Simulation summary

Within DFT-r2SCAN, Sc3Rh4Ga2 (P-3m1) is found to have an unscreened plasma energy of the conduction electrons of 3.04 eV, a smallest eigenvalue of the unscreened plasma frequency tensor of 2.48 eV, a position of the lowest plasmon resonance of 13.93 eV, a solar absorptance at zero transmittance of 47 %, a visible transmittance T_vis at a film thickness of 10 nm of 26 % and a spectral width of the hyperbolic regime of 0.00 eV.

Within r2SCAN+rVV10 shifted to the HSE06 gap, monoclinic Na3GeSe3 (P21/c) is found to have a refractive index for 589 nm light polarised at an angle of 10° to the a-axis of 2.34, a refractive index at 589 nm for light polarized nearly perpendicular to the ab plane of 2.41 and a n_b(589 nm) of 2.42.

alpha-Ga4GeO8 was studied in r2SCANh, where its calculated smallest valence-to-conduction band gap at the same k-point equals 4.013 eV.

Within DFT-r2SCAN, tetragonal Hf3Rh2C2 (I4/mmm) is found to have a shear modulus G of 119 GPa, an elastic modulus of 303 GPa, a Poisson coefficient of 0.27, a density ρ of 12.8 g/cc, an inverse volume compressibility of 220 GPa and a universal elastic anisotropy index of 0.45.